Calculated properties

1. SrTiTe3 (space group P6_3/mmc): PBE unit-cell volume 311.5 Å³, number of formula units Z 2
2. AuNiS2 (space group C2/c): PBEsol cell volume V (16 atoms) 264.9 Å³
3. MnPSe3 (space group R-3): PBEsol volume of the unit cell (hexagonal axes) 683.7 Å³, number of formula units Z 6
4. PbN3Br (space group P2_1/m): r2SCAN conventional cell volume (10 atoms) 183.4 Å³
5. MgZn2CdTeSSe2 (space group Pm): r2SCAN volume of the conventional unit cell 205.6 Å³, number of formula units Z 1
6. CdZn4S2Se3 (space group I-4m2): HSE06 cell volume (20 atoms) 457.2 Å³
7. Cd3Hg2SSe4 (space group R3m): HISS conventional cell volume (hexagonal axes) 837.2 Å³, number of formula units Z 3, volume per atom 27.91 Å³
8. Pr3RuI3 (space group P2_1/m): r2SCAN+rVV10 cell volume V (14 atoms) 492.8 Å³
9. CrAu3 (space group Pm-3m): LDA unit-cell volume (4 atoms) 64.67 Å³
10. LiGdO2 (space group P2_1/c): r2SCAN cell volume (16 atoms) 183.7 Å³, volume per atom 11.48 Å³
11. Pd3PtAg2 (space group P2_1/m): r2SCAN cell volume 187.9 Å³, number of formula units Z 2, volume per atom 15.66 Å³
12. Nb2Ru2CN (space group Imm2): PET-OMAD-S (machine-learned potential) cell volume V 147.3 Å³, number of formula units Z 2
13. Ag2BiS3 (space group P21/c): PET-OMat-S (machine-learned potential) conventional cell volume 599.6 Å³, number of atoms in the cell 24
14. Heusler Fe2TiAl: r2SCAN unit cell volume 194.2 Å³, number of formula units Z 4
15. CoO2 (space group C2/m): r2SCAN+U unit cell volume (24 atoms) 251.0 Å³, volume per atom 10.46 Å³
16. Ag12CuAu (space group Cmmm): SevenNet-l3i5 (machine-learned potential) unit cell volume 493.9 Å³, number of formula units Z 2, volume per atom 17.64 Å³
17. La2ScGe2 (space group Immm): PBEsol conventional cell volume (10 atoms) 253.5 Å³, volume per atom 25.35 Å³
18. Al5Ga3As6Sb2 (space group Cm): MACE-MPA-0 (machine-learned potential) unit cell volume (32 atoms) 799.8 Å³
19. Cd2HfSnO6 (space group R3): MACE-MPA-0 (machine-learned potential) conventional cell volume (hexagonal axes) 404.9 Å³, number of formula units Z 3, volume per atom 13.50 Å³
20. La2Pt2InSnGe2 (space group Pmmn): r2SCAN volume of the unit cell (Z = 2) 367.4 Å³
21. In2HfC (space group P6_3/mmc): LDA conventional cell volume 139.7 Å³, number of atoms in the cell 8, volume per atom 17.46 Å³
22. EuCuGe3 (space group I4mm): r2SCAN unit cell volume 193.4 Å³, number of formula units Z 2
23. C40 VSi2 (space group P6422): r2SCAN+rVV10 cell volume 112.0 Å³, number of formula units Z 3, volume per atom 12.44 Å³
24. CrRh (space group Pmma): r2SCAN unit cell volume (Z = 2) 50.25 Å³
25. Co2Al2Si (space group P-3m1): HSE06 volume of the conventional unit cell (Z = 1) 62.46 Å³
26. Sr2NbN3 (space group C2/c): HSE06 unit cell volume 846.5 Å³, number of formula units Z 8
27. Au4NBr (space group I-4m2): PET-MAD-S 1.6 (machine-learned potential) volume of the conventional unit cell (12 atoms) 228.8 Å³, volume per atom 19.06 Å³
28. Sc2ZrO (space group P6_3/mmc): r2SCAN cell volume (Z = 2) 139.1 Å³
29. YMgAl (space group Imma): r2SCAN conventional cell volume 272.3 Å³, number of formula units Z 4
30. SiTe2 (space group P63/mmc): rVV10 unit cell volume 168.1 Å³, number of atoms in the cell 6
31. RbNdSnBr6 (space group P312): r2SCAN+rVV10 unit cell volume 352.0 Å³, number of atoms in the cell 9
32. KSrMnBr5 (space group C2/c): r2SCAN+U+rVV10 unit cell volume 1156 Å³, number of atoms in the cell 32